DFT results

Formula & Symmetry & System & Functional & Result \\
\hline
CdI2-type SiS2 & P-3m1 & under uniaxial strain of -1% in the [11-20] direction & PET-OMat-S+D3(BJ) (machine-learned potential) & E_strain 1.017 meV per atom; σ (uniaxial, tension positive) -1.839 GPa \\
LaYO3 & R-3 & - & DFT-PBEsol & mean atomic volume 15.7 Å³ per atom \\
Ba6SrZr(BO3)6 & R-3 & - & DFT-r2SCAN & Ba-projected ⟨ωph⟩ 101 cm^-1; Sr-projected ⟨ωph⟩ 140 cm^-1; Zr-projected ⟨ωph⟩ 232 cm^-1; B-projected ⟨ωph⟩ 882 cm^-1; O-projected ⟨ωph⟩ 446 cm^-1 \\
SrHfGeO5 & C2/c & conduction-band electrons & HSE06 with spin–orbit coupling & Seebeck coefficient (1e+18 cm⁻³ doping, 600 K) -478 uV/K; Seebeck coefficient (1e+19 cm⁻³ doping, 600 K) -283 uV/K; Seebeck coefficient (1e+20 cm⁻³ doping, 600 K) -114 uV/K \\